DFT results

Task: estimate the vdW-DF3-opt2 result for OsS36W17 (Amm2).
Answer: volume of the unit cell 1931 Å³ and number of atoms in the cell 108

Q: What does GGA-PBEsol give for Ag3Al5 (P4mm)?
A: The volume of the unit cell is 129.2 Å³ and the number of atoms in the cell is 8.